First-principles data

At the r2SCAN level, YCu4Ge2 (P4_2/mnm) shows an energy above hull of 42 meV/atom, a cohesive energy of 4.27 eV/atom, a states at Fermi level of 0.39 per eV per atom, an unenhanced Sommerfeld coefficient of 6.44 mJ/(mol K²) and a density of 7.68 g/cm³.
According to r2SCAN, ThPd2Ge2 (I4/mmm) has an energy above hull of 0.0 meV/atom, a cohesive energy of 5.22 eV/atom, a states at Fermi level of 0.42 per eV per atom, an unenhanced Sommerfeld coefficient of 4.95 mJ/(mol K²), a density of 10.35 g/cm³ and a formation energy with spin-orbit coupling of -0.836 eV/atom.
According to r2SCAN, YMg2Pd9 (R-3m) has an energy above hull of 141 meV/atom, a cohesive energy of 4.17 eV/atom, a states at Fermi level of 0.75 per eV per atom, an unenhanced Sommerfeld coefficient of 21.1 mJ/(mol K²) and a density of 8.79 g/cm³.
According to r2SCAN, Sc2Rh4Ir2C (I4/mmm) has an energy above hull of 0.0 meV/atom, a cohesive energy of 6.43 eV/atom, a states at Fermi level of 0.48 per eV per atom, an unenhanced Sommerfeld coefficient of 10.17 mJ/(mol K²), a density of 11.86 g/cm³ and a formation energy with spin-orbit coupling of -0.682 eV/atom.
At the r2SCAN level, Y8As4PS3 (R-3m) shows an energy above hull of 8 meV/atom, a cohesive energy of 5.58 eV/atom, a states at Fermi level of 0.28 per eV per atom, an unenhanced Sommerfeld coefficient of 10.7 mJ/(mol K²) and a density of 5.11 g/cm³.
At the r2SCAN level, Pd9In2Sn (P4/mmm) shows an energy above hull of 22 meV/atom, a cohesive energy of 4.23 eV/atom, a states at Fermi level of 0.67 per eV per atom, an unenhanced Sommerfeld coefficient of 18.8 mJ/(mol K²), a density of 11.3 g/cm³ and a formation energy with spin-orbit coupling of -0.477 eV/atom.
According to r2SCAN, ZrFePt2 (I4/mmm) has an energy above hull of 73 meV/atom, a cohesive energy of 6.22 eV/atom, a states at Fermi level of 0.46 per eV per atom, an unenhanced Sommerfeld coefficient of 4.36 mJ/(mol K²), a density of 14.07 g/cm³ and a formation energy with spin-orbit coupling of -0.778 eV/atom.
According to r2SCAN, Sr2LaPd4Sn3 (P-4m2) has an energy above hull of 55 meV/atom, a cohesive energy of 4.16 eV/atom, a states at Fermi level of 0.49 per eV per atom, an unenhanced Sommerfeld coefficient of 11.5 mJ/(mol K²), a density of 7.31 g/cm³ and a formation energy with spin-orbit coupling of -0.786 eV/atom.